Computed values

1. HfLi2S3 (C2/m, #12): r²SCAN pressure coefficient of the band gap dE_g/dP -59.2 meV/GPa, theoretical band gap volume deformation potential 3.02 eV, theoretical change in the smallest direct energy gap per unit volumetric strain 3.07 eV, K 51.1 GPa
2. Bi4As2S3 (P-3m1, #164): r2SCAN+rVV10 pressure coefficient of the band gap dE_g/dP -6.2 meV/GPa, theoretical band gap volume deformation potential 0.25 eV, theoretical change in the smallest direct energy gap per unit volumetric strain 4.65 eV, K 40.0 GPa
3. Ni(NO3)2·2H2O (P21/c, #14): r2SCAN+U+rVV10 pressure coefficient of the band gap dE_g/dP -32.3 meV/GPa, theoretical band gap volume deformation potential 1.07 eV, theoretical change in the smallest direct energy gap per unit volumetric strain 0.82 eV, d ln μ/d ln V of the magnetic moment μ -0.01, K 33.1 GPa
4. PtCaTeO6 (P-31c, #163): r²SCAN pressure coefficient of the band gap dE_g/dP 17.5 meV/GPa, theoretical band gap volume deformation potential -1.79 eV, theoretical change in the smallest direct energy gap per unit volumetric strain -1.86 eV, K 102 GPa
5. BiAgBa3O6 (R-3c, #167): r²SCAN pressure coefficient of the band gap dE_g/dP 22.4 meV/GPa, theoretical band gap volume deformation potential -1.94 eV, theoretical change in the smallest direct energy gap per unit volumetric strain -2.44 eV, K 86.7 GPa
6. MgCuP4O12 (C2/c, #15): r²SCAN pressure coefficient of the band gap dE_g/dP 7.5 meV/GPa, theoretical band gap volume deformation potential -0.50 eV, theoretical change in the smallest direct energy gap per unit volumetric strain -0.53 eV, d ln μ/d ln V of the magnetic moment μ 0.07, K 66.6 GPa
7. ScMgTlCl6 (P-31c, #163): r2SCAN+rVV10 pressure coefficient of the band gap dE_g/dP -273 meV/GPa, theoretical band gap volume deformation potential 5.25 eV, theoretical change in the smallest direct energy gap per unit volumetric strain 5.36 eV, K 19.2 GPa
8. Na2LiP3O9·4H2O (P-1, #2): r²SCAN pressure coefficient of the band gap dE_g/dP 98.8 meV/GPa, theoretical band gap volume deformation potential -2.97 eV, theoretical change in the smallest direct energy gap per unit volumetric strain -3.33 eV, K 30.0 GPa
9. CrGeNbO6 (P42nm): r2SCAN+U pressure coefficient of the band gap dE_g/dP -12.3 meV/GPa, theoretical band gap volume deformation potential 2.84 eV, theoretical change in the smallest direct energy gap per unit volumetric strain 2.03 eV, d ln μ/d ln V of the magnetic moment μ 0.20, K 231 GPa
10. GdBaCl5 (C2/c, #15): r2SCAN+rVV10 pressure coefficient of the band gap dE_g/dP 39.9 meV/GPa, theoretical band gap volume deformation potential -1.78 eV, theoretical change in the smallest direct energy gap per unit volumetric strain -1.87 eV, d ln μ/d ln V of the magnetic moment μ 0.01, K 44.6 GPa
11. GaCuLaSrO5 (Cc, #9): r²SCAN pressure coefficient of the band gap dE_g/dP 0.1 meV/GPa, theoretical band gap volume deformation potential -0.01 eV, theoretical change in the smallest direct energy gap per unit volumetric strain -0.87 eV, d ln μ/d ln V of the magnetic moment μ 0.27, K 120 GPa
12. CrInO4 (Cmcm, #63): r2SCAN+U pressure coefficient of the band gap dE_g/dP 19.7 meV/GPa, theoretical band gap volume deformation potential -1.50 eV, theoretical change in the smallest direct energy gap per unit volumetric strain -1.47 eV, d ln μ/d ln V of the magnetic moment μ 0.23, K 76.2 GPa